Formula; Symmetry; Case; Theory; Remark; Result; experiment
rhombohedral LaY3Zn3Ga; R3m, no. 160; R3m atomic arrangement with 25% mixed pairs; r²SCAN; -; "density 5.891 g/cm³; mean distance to the nearest neighbour 3.071 Å; lattice constant a 5.099 Å; lattice constant c 50.44 Å"; -
Ba2SrIr; Cmcm; -; r²SCAN+rVV10; -; "density 5.87 g/cm³; energy above competing phases 54 meV/atom; cohesive energy 3.63 eV/atom; states at Fermi level 0.63 per eV per atom"; -
hexagonal Mg5Hg3; P6_3/mcm, no. 193; -; r²SCAN; -; "density 6.96 g/cm³; energy above competing phases -3 meV/atom; cohesive energy 1.47 eV/atom; states at Fermi level 0.26 per eV per atom"; -
46.4HfO2-19Al2O3-34.5ZrO2 glass (mol%); -; -; r²SCAN+rVV10; a learned potential made the glass; density 6.63 g/cm³; -
triclinic KBaPb2Hf2TiTaS12; P1, no. 1; -; r²SCAN; -; "density 5.68 g/cm³; energy above competing phases 88 meV/atom; cohesive energy 4.89 eV/atom"; -
monoclinic Ba3CaGeN4; P2_1/c, no. 14; -; r²SCAN; -; "density 5.51 g/cm³; energy above competing phases 28 meV/atom; cohesive energy 4.22 eV/atom"; -
amorphous Ta52Nb41Ge7 oxide; -; -; r²SCAN+rVV10; a learned potential made the glass; density 5.74 g/cm³; -
NaLi2KI4; I-42m; -; r²SCAN; -; "density 2.897 g/cm³; mean distance to the nearest neighbour 2.927 Å; lattice constant a 6.871 Å; lattice constant c 14.17 Å; mean distance from the K site to its 4 nearest neighbours 3.370 Å"; -
tetragonal YFeIrSi2; I-4m2, no. 119; -; r²SCAN; -; density 8.27 g/cm³; -
rhombohedral BiFeO3; R3c, no. 161; -; r²SCAN; -; "density 8.36 g/cm³; energy above competing phases 7 meV/atom; cohesive energy 4.55 eV/atom"; density = 8.4 g/cm³
Ca2ScNbO6; P21/c; -; r²SCAN; -; "density 4.28 g/cm³; energy above competing phases -25 meV/atom; cohesive energy 6.59 eV/atom"; -
cubic Sc3SnN; Pm-3m, no. 221; -; r²SCAN; -; "density 5.06 g/cm³; energy above competing phases -10 meV/atom; cohesive energy 5.30 eV/atom; states at Fermi level 0.57 per eV per atom"; -
rhombohedral Li2Co2Rh2Ga5; R-3m, no. 166; -; r²SCAN; -; "density 7.95 g/cm³; energy above competing phases 22 meV/atom; cohesive energy 3.86 eV/atom; states at Fermi level 0.35 per eV per atom"; -
orthorhombic Cr2SiB2; Cmmm, no. 65; -; r²SCAN; -; "density 5.84 g/cm³; energy above competing phases 30 meV/atom; cohesive energy 5.13 eV/atom; states at Fermi level 0.29 per eV per atom"; -
Co66Hf16Nb11Ta7 glass; -; -; r²SCAN; "a learned potential made the glass; some cells are partly ordered"; density 11.0 g/cm³; -
chalcopyrite-type CuFeSe2; -; -; r²SCAN; -; "density 5.45 g/cm³; energy above competing phases 29 meV/atom; cohesive energy 3.76 eV/atom"; density = 5.45 g/cm³ (eskebornite, X-ray density)
MgAgZn3; P21/m; -; r²SCAN; -; density 6.68 g/cm³; -
tetragonal Y2Hf2O5Se2; I4/mmm, no. 139; -; r²SCAN+rVV10; -; "density 6.83 g/cm³; energy above competing phases 44 meV/atom; cohesive energy 7.14 eV/atom"; -
orthorhombic Cr2Mo3O12; Pbcn; -; r²SCAN+U; -; "density 3.55 g/cm³; energy above competing phases -21 meV/atom"; -
amorphous Ge40Sb22Te38; -; -; r²SCAN+rVV10; a learned potential made the glass; "density 5.667 g/cm³; Young's modulus 32.256 GPa; mean coordination 3.077; mean bond length 2.706 Å; formation energy 0.086 eV/atom"; -
orthorhombic Y2Ga3Ge; Pmm2, no. 25; -; r²SCAN; -; density 6.19 g/cm³; -
tetragonal AgMg2AlTe4; I-42m, no. 121; -; r²SCAN; -; "density 4.46 g/cm³; energy above competing phases 5 meV/atom; cohesive energy 3.11 eV/atom"; -
LaAlO; P4/nmm; -; r²SCAN; -; "density 4.36 g/cm³; energy above competing phases 235 meV/atom; cohesive energy 5.49 eV/atom; states at Fermi level 0.44 per eV per atom"; -
monoclinic AgAl5; C2/m, no. 12; -; r²SCAN; -; "density 4.127 g/cm³; mean distance to the nearest neighbour 2.825 Å; lattice constant a 4.893 Å; lattice constant b 8.510 Å; lattice constant c 4.966 Å; β of the conventional cell 109.1 °"; -